{"compound": "Ca2N on a CdTe (001) substrate", "method": "r²SCAN", "interface energy per unit area [J m-2]": -1.31}
{"compound": "VPd2 on a Ge (110) substrate", "method": "r²SCAN", "interface energy per unit area [J m-2]": -0.14}
{"compound": "Ta5As4 on a 3C-SiC (100) substrate", "method": "r²SCAN", "interface energy per unit area [J m-2]": 2.53}
{"compound": "YCu5 on AlN(10-10)", "method": "r²SCAN", "interface energy per unit area [J m-2]": 1.23}
{"compound": "OsB2 on a 6H-SiC (000-1) substrate", "method": "r²SCAN", "interface energy per unit area [J m-2]": 1.76}
{"compound": "HfSi2 on a Si (111) substrate, with interfacial F", "method": "r²SCAN", "interface energy per unit area [J m-2]": 0.16}
{"compound": "Ca2N on Si(111)", "method": "r²SCAN", "interface energy per unit area [J m-2]": -0.03}
{"compound": "W on 6H-SiC(0001)", "method": "r²SCAN", "interface energy per unit area [J m-2]": 2.48}
{"compound": "Ca on an O-terminated diamond (100) substrate", "method": "r²SCAN", "interface energy per unit area [J m-2]": -4.39}
{"compound": "MgCu2 on 3C-SiC(001)", "method": "r²SCAN", "interface energy per unit area [J m-2]": 1.92}
{"compound": "HfMo2 on AlN(0001)", "method": "r²SCAN", "interface energy per unit area [J m-2]": 1.73}
{"compound": "ZrSi on a CdS (000-1) substrate", "method": "r²SCAN", "interface energy per unit area [J m-2]": -0.47}